With r2SCAN+rVV10, we obtain for Y5HfSb6 in C2/m a 450 nm reflectance of 40 %, a 550 nm reflectance of 42 %, a 633 nm reflectance of 42 % and a 650 nm reflectance of 41 %.
With DFT-r2SCAN, we obtain for La2ScSbO7 in Imma (at a temperature of 300 K) a cubic anharmonicity of the forces at classical thermal amplitudes as a percentage of the harmonic term of 14, a four-phonon percentage of the total scattering rate of heat-carrying phonons of 13 and an off-diagonal contribution to lattice thermal conductivity in percent of 13.